Calculated properties

## GaLa3Br3 (space group Pm-3m)
PBE results
unit cell volume (7 atoms): 232.1 Å³

## Al2PAs (space group R3m)
SevenNet-0 (machine-learned potential) results
volume of the conventional unit cell (hexagonal axes): 265.3 Å³
number of formula units Z: 3

## AlMo2W (space group P42/mmc)
vdW-DF2 results
cell volume V: 130.3 Å³
number of atoms in the cell: 8

## H4MnO2F2 (space group C2/m)
rev-vdW-DF2 results
cell volume (18 atoms): 162.4 Å³

## t-barium tetrafluorostannate
PET-MAD-S 1.6+D3(BJ) (machine-learned potential) results
unit-cell volume: 201.5 Å³
number of formula units Z: 2

## SnZn3Ir4 (space group I4/mmm)
LDA results
unit cell volume (16 atoms): 222.1 Å³

## PbGeTi2O6 (space group P4/mmm)
PBEsol results
cell volume: 116.9 Å³
number of atoms in the cell: 10

## Ta4ZnC2P (space group P-6m2)
MACE-MPA-0 (machine-learned potential) results
unit cell volume: 110.8 Å³
number of formula units Z: 1